[DFT-r2SCAN] PdPtSb4 (P21/c, no. 14): field gradient Vzz (Pd) = -2.62 ×10²¹ V/m², field gradient's asymmetry (Pd) = 0.24, quadrupole coupling size (Pd) = 41.8 MHz, highest NQR line (Pd) = 12.4 MHz
[r2SCAN+U] K3ZnNi2F9 (P4/mmm, no. 123): mean electron effective mass = 4.60 m_e
[DFT-r2SCAN] LaFe2Ge2 (001) surface (I4/mmm, no. 139), outermost layer half a plane of La, subsurface Ge: work function = 2.06 eV
[r2SCAN+rVV10] C10H4O2S2 (P21/c, no. 14): calculated least direct gap = 2.04 eV
[HSEsol] K2HgSnSe4 (I-42m, no. 121): static dielectric constant = 10.3
[DFT-r2SCAN] Li3CdIr4Rh4Al4 (P-43m, no. 215): formation energy = -0.60 eV/atom
[DFT-r2SCAN] FeAl3 (P42/mnm), at 600 K: lattice thermal conductivity (a) = 4.7 W/(m K), lattice thermal conductivity (b) = 4.7 W/(m K), lattice thermal conductivity (c) = 3.6 W/(m K)
[DFT-r2SCAN] BaInGaF6 (P3m1, no. 156): elastic constant (C11) = 87.7 GPa, elastic constant (C12) = 46.8 GPa, elastic constant (C13) = 29.2 GPa, elastic constant (C33) = 54.5 GPa, elastic constant (C44) = 19.6 GPa, elastic constant (C14) = -1.5 GPa
[DFT-r2SCAN] Nb2V3As2 (C2/m, no. 12): elastic constant (C46) = 12.9 GPa
[BEEF-vdW] 2H-tungsten(IV) sulfide (P63/mmc, no. 194), shear strain of +2.25% between the [11-20] and [0001] directions: lowest optical phonon at the zone centre (negative if imaginary) = 13.21 cm⁻¹
[HSE06+D3(BJ)] ordered Ga0.875Al0.125Se0.75S0.25 (P3m1, no. 156): calculated widest gap near the Fermi level = 1.861 eV, calculated gap between filled and empty levels = 1.861 eV
[r2SCAN+rVV10] film of In (101) on TiSi (110): work of separation = 1.53 J/m², work of adhesion (at most twice the metal's surface energy) = 1.03 J/m², contact angle = 0 degrees, spacing = 1.84 Å